r2SCAN+rVV10 with HSE06 band edges predicts that Ag on Bi's site in AgBi2Se3Cl [P21/m] (site 2e at 0.19 0.25 0.93) (remark: further charges may be stable) has a transition level above valence band (0/-1) of 0.00 eV, a transition level below conduction band (0/-1) of 1.10 eV, a transition level above valence band (-1/-2) of 0.01 eV and a transition level below conduction band (-1/-2) of 1.10 eV.

DFT-HSE06 gives a silicon-site vacancy in In2Li2SiSe6 [Cc] (remark: further charges may be stable) a transition level above valence band (+2/0) of 0.99 eV, a transition level below conduction band (+2/0) of 1.46 eV, a transition level above valence band (0/-2) of 1.95 eV and a transition level below conduction band (0/-2) of 0.50 eV.

DFT-HSE06 gives fluorine incorporated on the tellurium sublattice in 3R-MoTe2 (site 3a at 0 0 0.25) a transition level above valence band (+1/0) of 0.61 eV and a transition level below conduction band (+1/0) of 0.64 eV.

r2SCAN+rVV10 with HSE06 band edges predicts that aluminum incorporated on the arsenic sublattice in As2SO6 [P2_12_12] (remark: further charges may be stable) has a transition level above valence band (0/-1) of 3.72 eV, a transition level below conduction band (0/-1) of 2.08 eV, a transition level above valence band (-1/-2) of 4.44 eV and a transition level below conduction band (-1/-2) of 1.36 eV.

DFT-HSE06 gives Zr on Sc's site in Rb2TbScTe4 [P2/m] (remark: 4f levels left out) a transition level above valence band (+1/0) of 1.14 eV and a transition level below conduction band (+1/0) of 0.57 eV.

r2SCAN+rVV10 with HSE06 band edges predicts that chromium incorporated on the copper sublattice in HgCu2SiTe3Se [Cm] (remark: further charges may be stable) has a transition level above valence band (+1/0) of 0.48 eV and a transition level below conduction band (+1/0) of 0.22 eV.

DD-RSH-CAM gives hydrogen in an interstitial position in La2SiO5 [C2/c] a transition level above valence band (+1/-1) of 4.83 eV and a transition level below conduction band (+1/-1) of 2.46 eV.

DFT-HSE06 gives Si on Ga's site in CuAu-I ordered InGaAs2 [P-4m2] a transition level above valence band (+1/0) of 0.70 eV and a transition level below conduction band (+1/0) of 0.00 eV.

r2SCAN with HSE06 band edges gives potassium incorporated on the barium sublattice in MgBa4Si2N6 [Fddd] (site 16g at 0.12 0.12 0.47) (remark: further charges may be stable) a transition level above valence band (0/-1) of 0.46 eV and a transition level below conduction band (0/-1) of 2.10 eV.

r2SCAN with HSE06 band edges gives magnesium incorporated on the copper sublattice in TiCu2Te3 [C2/m] (site 4i at 0.05 0 0.15) a transition level above valence band (+1/0) of 0.28 eV and a transition level below conduction band (+1/0) of 0.12 eV.

DFT-r2SCAN gives an oxygen-site vacancy in a-O0.5714In0.1429Ga0.1429Zn0.1429 (mean over sites) (remark: the same calculation in HSE06 failed its lab check; a learned potential made the glass; only 4 of 12 sites gave a value) a transition level above valence band (+2/+1) of 2.21 eV and a transition level above valence band (+1/0) of 1.52 eV.

r2SCAN with HSE06 band edges predicts that holmium incorporated on the lithium sublattice in Li2OHI [Pnma] (remark: 4f levels left out) has a transition level above valence band (+2/+1) of 3.44 eV, a transition level below conduction band (+2/+1) of 2.01 eV, a transition level above valence band (+1/0) of 4.64 eV, a transition level below conduction band (+1/0) of 0.81 eV, a transition level above valence band (0/-1) of 5.12 eV and a transition level below conduction band (0/-1) of 0.33 eV.

DFT-HSE06 predicts that antisite molybdenum on the yttrium sublattice in Mo4Y2O15 [P2_1/c] has a transition level above valence band (0/-1) of 4.43 eV and a transition level below conduction band (0/-1) of 0.36 eV.

r2SCAN with HSE06 band edges predicts that Al on Sn's site in spinel Sn3N4 [Fd-3m] (site 16d at 0.5 0.5 0.5) (remark: further charges may be stable) has a transition level above valence band (0/-1) of 0.27 eV and a transition level below conduction band (0/-1) of 1.37 eV.

r2SCAN with HSE06 band edges gives an oxygen-site vacancy in tetragonal scheelite VBiO4 [I4_1/a] (remark: further charges may be stable) a transition level above valence band (+2/+1) of 2.49 eV and a transition level below conduction band (+2/+1) of 0.80 eV.

r2SCAN+rVV10 with HSE06 band edges predicts that a selenium-site vacancy in SnCsSe3 [P-1] (site 2i at 0.19 0.62 0.61) (remark: further charges may be stable; From another starting structure this defect rearranged the whole cell, so a lower form exists, its energies are upper limits, and its levels may be wrong) has a transition level above valence band (+2/0) of 0.69 eV, a transition level below conduction band (+2/0) of 1.21 eV, a transition level above valence band (0/-1) of 1.58 eV, a transition level below conduction band (0/-1) of 0.31 eV, a transition level above valence band (-1/-2) of 1.67 eV and a transition level below conduction band (-1/-2) of 0.22 eV.